formula & system & functional & result \\
\hline
CdSnAs2(101)/CaMg2N2(0001) heterostructure & - & r2SCAN+rVV10 with HSE06 band edges & valence band step from CaMg2N2 to CdSnAs2 0.899 eV \\
2H-CuScO2 & electrons & HSE06 + SOC & maximum S²σ/τ at 600 K 42 ×10¹⁰ W/(m K² s); maximum S²σ/τ at 900 K 72 ×10¹⁰ W/(m K² s) \\